DFT results

compound  symmetry  theory  result
GdNi2GeSi  I4mm  r²SCAN  mean net atomic charge of Gd from Bader analysis 1.60 e; mean net atomic charge of Ni from Bader analysis -0.47 e; mean net atomic charge of Ge from Bader analysis -0.54 e; mean net atomic charge of Si from Bader analysis -0.12 e
NaTlCd2Br6  C2/c  r2SCAN+rVV10  mean net atomic charge of Na from Bader analysis 0.88 e; mean net atomic charge of Tl from Bader analysis 0.69 e; mean net atomic charge of Cd from Bader analysis 1.04 e; mean net atomic charge of Br from Bader analysis -0.61 e
CCl₃Gd₃  I4₁32, #214  r²SCAN  mean net atomic charge of Gd from Bader analysis 1.58 e; mean net atomic charge of C from Bader analysis -2.27 e; mean net atomic charge of Cl from Bader analysis -0.82 e
NiPt4Cu4  I4/mmm  r²SCAN  mean net atomic charge of Ni from Bader analysis 0.36 e; mean net atomic charge of Pt from Bader analysis -0.38 e; mean net atomic charge of Cu from Bader analysis 0.29 e
intermetallic Pd₂ZnAl₄  P4/mmm, #123  r²SCAN  mean net atomic charge of Pd from Bader analysis -3.05 e; mean net atomic charge of Zn from Bader analysis -0.23 e; mean net atomic charge of Al from Bader analysis 1.58 e
V2RhC  R3m  r²SCAN  mean net atomic charge of V from Bader analysis 1.30 e; mean net atomic charge of Rh from Bader analysis -0.84 e; mean net atomic charge of C from Bader analysis -1.76 e
intermetallic Ba₂CuZn₇  P-4m2, #115  r²SCAN  mean net atomic charge of Ba from Bader analysis 1.23 e; mean net atomic charge of Cu from Bader analysis -0.38 e; mean net atomic charge of Zn from Bader analysis -0.30 e
MnHfTaO6  P42nm  r2SCAN+U  mean net atomic charge of Mn from Bader analysis 1.90 e; mean net atomic charge of Hf from Bader analysis 2.74 e; mean net atomic charge of Ta from Bader analysis 3.04 e; mean net atomic charge of O from Bader analysis -1.28 e
Ni9Ga2Sn  P4/mmm  r²SCAN  mean net atomic charge of Ni from Bader analysis -0.17 e; mean net atomic charge of Ga from Bader analysis 0.45 e; mean net atomic charge of Sn from Bader analysis 0.59 e
LiBiW2O8  P2/c  r²SCAN  mean net atomic charge of Li from Bader analysis 0.92 e; mean net atomic charge of Bi from Bader analysis 2.14 e; mean net atomic charge of W from Bader analysis 3.08 e; mean net atomic charge of O from Bader analysis -1.15 e
rubidium lithium technetium chloride (RbLiTcCl₆)  P-31c, #163  r2SCAN+rVV10  mean net atomic charge of Rb from Bader analysis 0.89 e; mean net atomic charge of Li from Bader analysis 0.91 e; mean net atomic charge of Tc from Bader analysis 1.75 e; mean net atomic charge of Cl from Bader analysis -0.59 e
yttrium palladium gallium silicide (YPd₂GaSi)  P4/nmm, #129  r²SCAN  mean net atomic charge of Y from Bader analysis 1.80 e; mean net atomic charge of Pd from Bader analysis -1.11 e; mean net atomic charge of Ga from Bader analysis 0.14 e; mean net atomic charge of Si from Bader analysis 0.28 e